We ran r2SCAN+D4 on AlB2P3 in P-6m2 and found that its cell volume is 194.3 Å³, its number of atoms in the cell is 12 and its volume per atom is 16.19 Å³.
When Ru₁₁Ir in Pmm2, no. 25 is calculated with RPBE, the cell volume V (Z = 1) is 168.2 Å³ and the volume per atom is 14.02 Å³.
When K2PtSeS in C2/c is calculated with DFT-LDA, the unit cell volume is 475.3 Å³, the number of formula units Z is 4 and the volume per atom is 23.77 Å³.
When LaScAl2O6 in P4/mmm is calculated with PET-MAD-S 1.6 (machine-learned potential), the unit cell volume is 101.5 Å³, the number of atoms in the cell is 10 and the volume per atom is 10.15 Å³.
We ran SevenNet-0 (machine-learned potential) on CaAu₂Si₂ in Fmmm, no. 69 and found that its cell volume (Z = 4) is 387.3 Å³ and its volume per atom is 19.36 Å³.
When Tl₂PdSe₂ in Immm, no. 71 is calculated with r²SCAN, the unit cell volume (10 atoms) is 266.8 Å³ and the volume per atom is 26.68 Å³.
We ran GGA-PBEsol on fcc Ru and found that its unit cell volume (4 atoms) is 54.20 Å³.
We ran vdW-DF3-opt1 on BaZrO₃ in I4/mcm, no. 140 and found that its unit-cell volume is 294.9 Å³, its number of atoms in the cell is 20 and its volume per atom is 14.75 Å³.
We ran GGA-PBEsol on CaZrO₂S in P4/mmm, no. 123 and found that its volume of the conventional unit cell (5 atoms) is 85.43 Å³ and its volume per atom is 17.09 Å³.
We ran r²SCAN on La9In3O2 in P-3m1 and found that its volume of the unit cell is 402.9 Å³, its number of atoms in the cell is 14 and its volume per atom is 28.78 Å³.
When LuMg₂Ir in Cmcm, no. 63 is calculated with r²SCAN, the unit cell volume is 330.2 Å³, the number of formula units Z is 4 and the volume per atom is 20.64 Å³.
We ran PET-OMat-S (machine-learned potential) on CdS in Cmc2₁, no. 36 and found that its unit cell volume is 209.4 Å³ and its number of atoms in the cell is 8.
When VMoSe₂Te₂ in P6̄m2, no. 187 is calculated with rVV10, the unit-cell volume (Z = 1) is 142.7 Å³.
We ran WC on PbGa2Se2Te2 in Cccm and found that its volume of the conventional unit cell is 797.5 Å³, its number of atoms in the cell is 28 and its volume per atom is 28.48 Å³.
We ran PET-MAD-S 1.6+D3(BJ) (machine-learned potential) on SiTe2 in P41212 and found that its cell volume V is 390.2 Å³ and its number of atoms in the cell is 12.
When Ba₂SnTiO₆ in Fm3̄m, no. 225 is calculated with PET-MAD-S 1.6 (machine-learned potential), the unit-cell volume is 536.8 Å³ and the number of formula units Z is 4.
When Cs₄Mg₃As₂S₂ in Cccm, no. 66 is calculated with HSE06+D3, the volume of the conventional unit cell (44 atoms) is 1330 Å³.
We ran GGA-PBEsol on In2AlAs3 in I4/mmm and found that its volume of the unit cell is 253.8 Å³, its number of atoms in the cell is 12 and its volume per atom is 21.15 Å³.
When PdIn₂ in Im3̄m, no. 229 is calculated with r²SCAN, the volume of the conventional unit cell (Z = 14) is 875.7 Å³.
We ran MACE-MPA-0 (machine-learned potential) on PtFe₅ in P1̄, no. 2 and found that its conventional cell volume (6 atoms) is 76.23 Å³.
When cubic double perovskite Ba₂ZnReO₆ is calculated with GGA-PBE, the cell volume V (40 atoms) is 548.2 Å³.
We ran r2SCANh on MgBiS₂I in C2/m, no. 12 and found that its unit cell volume (Z = 4) is 520.3 Å³ and its volume per atom is 26.02 Å³.
When CuZn₅O₆ in P3m1, no. 156 is calculated with BLYP (remark: doubtful), the volume of the conventional unit cell is 152.9 Å³ and the number of formula units Z is 1.
We ran r2SCAN+rVV10 on Cu₂HgGeTe₃S in Cm, no. 8 and found that its cell volume V is 413.8 Å³ and its number of formula units Z is 2.